compound	space group	case	theory	result
KPt2S3	R-3m, rhombohedral	600 K	r2SCAN	κ-weighted median phonon group velocity for transport along the least conductive direction 1.0 km/s; τ_median of heat carriers along the axis of smallest κ 8.7 ps
Ru(TeO3)2	P2_1/c, monoclinic	600 K	r2SCAN	median heat-carrier speed in the most thermally conductive direction 1.7 km/s; median relaxation time of heat-carrying phonons along the highest-κ direction 7.0 ps
SmCrS3	Pnma	at 300 K	r2SCAN	κ-weighted median phonon group velocity for transport along the least conductive direction 2.0 km/s; τ_median of heat carriers along the axis of smallest κ 14 ps
CrSbSe3	Pnma, orthorhombic	600 K	r2SCAN+rVV10	median heat-carrier speed in the most thermally conductive direction 1.4 km/s; median relaxation time of heat-carrying phonons along the highest-κ direction 4.0 ps
2H-MoTe2	P6_3/mmc, hexagonal	600 K	r2SCAN+rVV10	median heat-carrier speed in the most thermally conductive direction 1.9 km/s; median relaxation time of heat-carrying phonons along the highest-κ direction 17 ps
GePS	Pnna, orthorhombic	600 K	r2SCAN+rVV10	κ-weighted median phonon group velocity for transport along the least conductive direction 1.3 km/s; τ_median of heat carriers along the axis of smallest κ 21 ps
Ag2Mg3F8	C2/m, monoclinic	300 K	r2SCAN	κ-weighted median phonon group velocity for transport along the least conductive direction 1.4 km/s; τ_median of heat carriers along the axis of smallest κ 6.0 ps
CsGdMo2O8	P2/c, monoclinic	600 K	r2SCAN	κ-weighted median phonon group velocity for transport along the least conductive direction 0.96 km/s; τ_median of heat carriers along the axis of smallest κ 1.3 ps
GaTaO4	Cmmm	at 300 K	r2SCAN	κ-weighted median phonon group velocity for transport along the least conductive direction 2.4 km/s; τ_median of heat carriers along the axis of smallest κ 5.3 ps
Zr2S	Pnnm, orthorhombic	300 K	r2SCAN	κ-weighted median phonon group velocity for transport along the least conductive direction 2.1 km/s; τ_median of heat carriers along the axis of smallest κ 21 ps
Sr2NbWN5	Cmc2_1, orthorhombic	600 K	r2SCAN	κ-weighted median phonon group velocity for transport along the least conductive direction 2.1 km/s; τ_median of heat carriers along the axis of smallest κ 5.6 ps
Ba2LaInS5	Cmc2_1, orthorhombic	600 K	r2SCAN+rVV10	median heat-carrier speed in the most thermally conductive direction 1.3 km/s; median relaxation time of heat-carrying phonons along the highest-κ direction 2.3 ps